formula & space group & functional & result \\
\hline
Y4IrGa3 & #25 & r²SCAN & average QTAIM atomic volume of Y 17.3 Å^3; average QTAIM atomic volume of Ir 32.6 Å^3; average QTAIM atomic volume of Ga 28.0 Å^3 \\
L12 Hf3Al & - & r²SCAN & average QTAIM atomic volume of Hf 19.7 Å^3; average QTAIM atomic volume of Al 21.4 Å^3 \\
CaIn2F8 & C2/m & r²SCAN & average QTAIM atomic volume of Ca 11.7 Å^3; average QTAIM atomic volume of In 11.8 Å^3; average QTAIM atomic volume of F 15.1 Å^3 \\
Hf2PtGe2 & #12 & r²SCAN & average QTAIM atomic volume of Hf 14.7 Å^3; average QTAIM atomic volume of Pt 22.0 Å^3; average QTAIM atomic volume of Ge 18.6 Å^3 \\
TbNi2Si2 & #139 & r²SCAN & average QTAIM atomic volume of Tb 15.7 Å^3; average QTAIM atomic volume of Ni 13.8 Å^3; average QTAIM atomic volume of Si 15.4 Å^3 \\
Ti2Rh9Zn & #123 & r²SCAN & average QTAIM atomic volume of Ti 8.8 Å^3; average QTAIM atomic volume of Rh 15.4 Å^3; average QTAIM atomic volume of Zn 10.5 Å^3 \\
MgRh6B5 & #12 & r²SCAN & average QTAIM atomic volume of Mg 6.0 Å^3; average QTAIM atomic volume of Rh 16.2 Å^3; average QTAIM atomic volume of B 7.9 Å^3 \\
VFe14Si & #65 & r²SCAN & average QTAIM atomic volume of V 9.9 Å^3; average QTAIM atomic volume of Fe 11.7 Å^3; average QTAIM atomic volume of Si 14.1 Å^3 \\
Sr2MgZn2 & #127 & r²SCAN & average QTAIM atomic volume of Sr 22.5 Å^3; average QTAIM atomic volume of Mg 29.7 Å^3; average QTAIM atomic volume of Zn 36.9 Å^3 \\
MgRu2Sb2 & #139 & r²SCAN & average QTAIM atomic volume of Mg 8.6 Å^3; average QTAIM atomic volume of Ru 22.4 Å^3; average QTAIM atomic volume of Sb 25.6 Å^3 \\
MoFeB2 & #38 & r²SCAN & average QTAIM atomic volume of Mo 12.2 Å^3; average QTAIM atomic volume of Fe 9.4 Å^3; average QTAIM atomic volume of B 7.9 Å^3 \\
YBi3O6 & #148 & r²SCAN & average QTAIM atomic volume of Y 12.4 Å^3; average QTAIM atomic volume of Bi 20.9 Å^3; average QTAIM atomic volume of O 16.3 Å^3 \\
LaPtAuIn2 & #129 & r²SCAN & average QTAIM atomic volume of La 23.8 Å^3; average QTAIM atomic volume of Pt 28.0 Å^3; average QTAIM atomic volume of Au 26.0 Å^3; average QTAIM atomic volume of In 19.8 Å^3 \\
YHf2Rh2 & #139 & r²SCAN & average QTAIM atomic volume of Y 17.5 Å^3; average QTAIM atomic volume of Hf 16.3 Å^3; average QTAIM atomic volume of Rh 28.5 Å^3 \\
LaNi4Au8 & I4/mmm & r²SCAN & average QTAIM atomic volume of La 19.2 Å^3; average QTAIM atomic volume of Ni 11.4 Å^3; average QTAIM atomic volume of Au 18.9 Å^3 \\
BaLaRh4 & F-43m & r²SCAN & average QTAIM atomic volume of Ba 20.9 Å^3; average QTAIM atomic volume of La 19.9 Å^3; average QTAIM atomic volume of Rh 18.8 Å^3 \\